Pb3O4 (P42/mbc) by derived from AMSET without the carriers' screening of phonons (r²SCAN's bands fitted to HSE06's, with spin-orbit coupling), and from the phonons' Boltzmann equation (r²SCAN) -> maximum p-type thermoelectric figure of merit at 900 K (κL scaled from 300 K) 0.43
HgMg2S3 (Fdd2) by derived from AMSET without the carriers' screening of phonons (r²SCAN's bands fitted to HSE06's, with spin-orbit coupling), and from the phonons' Boltzmann equation (r²SCAN) -> maximum p-type thermoelectric figure of merit at 900 K (κL scaled from 300 K) 0.61